Simulation summary

## Fe20Nb3B6 (No. 225)
DFT (r2SCAN) results
conventional cell volume: 1248 Å³
number of formula units Z: 4

## Os5NiNb2 (No. 59)
DFT (r2SCAN) results
cell volume: 232.5 Å³
number of formula units Z: 2

## Ni5Ag2 (No. 139)
PET-OMat-S (machine-learned potential) results
unit cell volume: 177.9 Å³
number of atoms in the cell: 14

## CdIr2Sr2Si (No. 99)
OFR2 results
unit-cell volume (Z = 1): 143.5 Å³

## Ba2TiNbO6 (P4/mmm)
DFT (PBE) results
unit cell volume: 137.5 Å³
number of atoms in the cell: 10

## Bi3KCs (No. 69)
DFT (PBEsol) results
unit-cell volume (Z = 8): 1707 Å³
volume per atom: 42.67 Å³

## Al5Ni (No. 164)
EAM (force field) results
conventional cell volume: 94.72 Å³
number of atoms in the cell: 6

## Ni2W (No. 71)
DFT (r2SCAN) results
unit-cell volume: 72.87 Å³
number of atoms in the cell: 6
volume per atom: 12.14 Å³

## A7 P (No. 166)
r²SCAN+D4 results
unit cell volume (hexagonal axes, 6 atoms): 93.60 Å³
volume per atom: 15.60 Å³

## AuAsS4 (No. 15)
DFT (r2SCAN) results
cell volume V: 588.7 Å³
number of atoms in the cell: 24

## Al3Ir2Y (No. 191)
DFT (r2SCAN) results
unit cell volume (6 atoms): 102.4 Å³

## SnHfCl8 (No. 3)
DFT (LDA) results
unit cell volume: 248.5 Å³
number of atoms in the cell: 10

## Lu3InGaN5 (R3m)
r²SCAN+rVV10 results
cell volume (hexagonal axes, 30 atoms): 368.8 Å³

## SnFe2PbO6 (No. 123)
DFT (PBE) results
unit cell volume (10 atoms): 115.0 Å³

## In2K (No. 74)
r²SCAN+SOC results
volume of the unit cell (Z = 4): 382.1 Å³

## SnZnCu2Se4 (No. 121)
rVV10 results
unit cell volume: 390.4 Å³
number of formula units Z: 2

## Si7C6Ge (No. 160)
rev-vdW-DF2 results
volume of the unit cell (hexagonal axes, 42 atoms): 503.8 Å³
volume per atom: 12.00 Å³

## Sm2MgCu2 (P4/mbm)
DFT (r2SCAN) results
unit cell volume (10 atoms): 224.1 Å³

## SnTa4C2Se (No. 187)
PET-MAD-S 1.6 (machine-learned potential) results
volume of the unit cell: 121.2 Å³
number of atoms in the cell: 8

## CoIrTiGe (No. 119)
DFT (r2SCAN) results
cell volume V: 106.3 Å³
number of formula units Z: 2
volume per atom: 13.29 Å³

## AlMoB MAB phase
DFT (r2SCAN) results
unit cell volume: 138.8 Å³
number of formula units Z: 4

## KHfH5 (P4/n)
DFT (PBE) results
volume of the conventional unit cell (14 atoms): 151.3 Å³

## CoY3Te (No. 11)
MACE-MPA-0 (machine-learned potential) results
unit cell volume: 260.7 Å³
number of atoms in the cell: 10
volume per atom: 26.07 Å³

## RuMgRbBr6 (No. 149)
r²SCAN+rVV10 results
volume of the unit cell: 292.4 Å³
number of atoms in the cell: 9
volume per atom: 32.49 Å³